Simulation summary

## hafnium manganese copper phosphide Hf4MnCuP2 (Pm, no. 6)
r2SCAN results
resistivity times mean free path along worst axis: 55.1 ×10⁻¹⁶ Ω m²
spin polarisation of current: 39 %

## Ba-Eu-Ag compound BaEuAg2 (Pmn21, no. 31)
r2SCAN results
resistivity times mean free path along worst axis: 32.0 ×10⁻¹⁶ Ω m²
spin polarisation of current: -12 %

## lanthanum scandium rhodium antimonide La2ScRh4Sb3 (P-4m2, no. 115)
r2SCAN results
resistivity times mean free path along worst axis: 47.2 ×10⁻¹⁶ Ω m²

## Ca-Ni-Al compound Ca2Ni2Al (C2/c, no. 15)
r2SCAN results
resistivity times mean free path along worst axis: 44.4 ×10⁻¹⁶ Ω m²

## Y-Ag-Au-Al compound Y2AgAu3Al4 (P-4m2, no. 115)
r2SCAN results
resistivity times mean free path along worst axis: 19.3 ×10⁻¹⁶ Ω m²

## Sr-Au-Sn compound SrAu3Sn2 (C2/m, no. 12)
r2SCAN results
resistivity times mean free path along worst axis: 29.9 ×10⁻¹⁶ Ω m²

## lanthanum nickel gallium phosphide La2Ni4GaP3 (P-4m2, no. 115)
r2SCAN results
resistivity times mean free path along worst axis: 28.0 ×10⁻¹⁶ Ω m²

## barium bismuth selenide Ba8Bi5Se (I-4, no. 82)
r2SCAN+rVV10 results
resistivity times mean free path along worst axis: 65.8 ×10⁻¹⁶ Ω m²

## titanium germanide Ti5Ge4 (P41212, no. 92)
r2SCAN results
resistivity times mean free path along worst axis: 45.4 ×10⁻¹⁶ Ω m²

## Sr-Mg-Sn compound SrMg5Sn2 (Immm, no. 71)
r2SCAN results
resistivity times mean free path along worst axis: 52.0 ×10⁻¹⁶ Ω m²

## Hf-Rh-Al compound Hf3Rh4Al (P4/mmm, no. 123)
r2SCAN results
resistivity times mean free path along worst axis: 24.8 ×10⁻¹⁶ Ω m²

## Hf-Co-Sn compound HfCo2Sn2 (Pmmn, no. 59)
r2SCAN results
resistivity times mean free path along worst axis: 116 ×10⁻¹⁶ Ω m²
spin polarisation of current: 3 %